Na<sub>2</sub>TaNbO<sub>6</sub> (P4/m) by DFT (PBEsol) => cell volume 119.0 Å³, number of formula units Z 1